Compound, Space group, System, Theory, Remark, Result
FeCl2, -, "sheet, parallel-stacked bilayer, Cl on top of Fe", r2SCAN+rVV10, -, electronic density of states near the Fermi level (within about 0.2 eV) 0.721 states/eV per atom; spin polarisation of the electronic states near the Fermi level -100 %; max. atomic spin moment m_s 3.610 Bohr magnetons; interlayer binding energy E_b of the two sheets 0.213 J m-2
C14H18N4O2S2Si, C2, -, r2SCAN+rVV10 shifted to the HSE06 gap, -, photon energy at which the direct absorption coefficient reaches 1 μm⁻¹ 3.57 eV; computed optical absorption onset relative to E_g 0.07 eV; photon energy at which the direct absorption coefficient reaches 10 μm⁻¹ 3.93 eV; α_dir(589 nm) 0.00 per μm; ideal solar conversion efficiency of a 0.5 micron thick PV cell without phonon-assisted absorption 1.0 %
VTa5, Cmmm, under biaxial strain of +2.25% in the (010) plane, DFT-r2SCAN, -, lattice parameter a 4.728 Å; length of lattice vector b 13.43 Å; c 3.332 Å; mass density 15.00 g/cm^3; mean distance to the closest neighbouring atom 2.752 Å; shortest Ta nearest-neighbour distance 2.706 Å
MgAc2N2Br2, I4/mmm, -, r2SCAN+rVV10 shifted to the HSE06 gap, -, refractive index at 589 nm (E ⊥ c) 2.37; refractive index along the c axis at 589 nm 2.49
VMnAs2, Pmc21, -, DFT-r2SCAN, -, net magnetic moment μ 0.00 Bohr magnetons per atom
W5S6Se4, Cm, -, r2SCAN+D3(BJ), -, atomic volume 19.1 Å^3/atom
Pd4Hf3Si4, Immm, -, SevenNet-l3i5 (machine-learned potential), -, atomic volume 16.2 Å^3/atom
Rh2SrSiGe, P4/nmm, -, r2SCAN+SOC, doubtful, electronic density of states near the Fermi level (within about 0.2 eV) 0.512 states/eV per atom